Computed values

We ran r2SCAN meta-GGA on Zr₂TiGeO₈ [Cm, #8] and found that its unit cell volume is 316.7 Å³ and its number of formula units Z is 2. We ran r2SCAN meta-GGA on BaPtZn₂Ga [Imm2, #44] and found that its conventional cell volume (10 atoms) is 215.1 Å³. When Dy₄MgSb₅ [I4/m, #87] is calculated with r2SCAN meta-GGA, the unit-cell volume (20 atoms) is 585.4 Å³. When MgCdZn₂Se₄ [I-42m, #121] is calculated with HSE06 hybrid DFT, the cell volume is 405.2 Å³ and the number of formula units Z is 2. When MgFeMoO₄ [Imm2, #44] is calculated with HSE06 hybrid DFT, the cell volume V (Z = 4) is 304.9 Å³ and the volume per atom is 10.89 Å³. We ran PET-OMAD-S (machine-learned potential) on GeW2 [I4/mmm] and found that its unit cell volume (6 atoms) is 90.88 Å³. We ran MACE-MPA-0 (machine-learned potential) on CdMgSe₂ [Cm, #8] and found that its unit cell volume is 229.9 Å³ and its number of formula units Z is 2. When GeSb₂Se₂Te₂ [Imm2, #44] is calculated with PET-OMAD-S (machine-learned potential), the unit-cell volume (Z = 2) is 399.9 Å³ and the volume per atom is 28.57 Å³.